{"formula": "La6NiRuIn2", "sg": "R-3, #148", "xc": "r2SCAN", "nearest neighbours (La–Ni) [Å]": 2.75, "nearest neighbours (La–Ru) [Å]": 2.75, "nearest neighbours (La–In) [Å]": 3.39}
{"formula": "ordered TiGa0.75Al0.25", "sg": "Pmmm, #47", "xc": "r2SCAN", "plasma energy [eV]": 4.9, "root mean square Fermi speed [×10⁶ m/s]": 0.47, "states of both spins at Fermi level [per eV per atom]": 0.64, "electron phonon coupling lambda": 0.34, "transport electron phonon coupling": 0.37, "phonon energy below which half of the transport coupling lies [meV]": 22}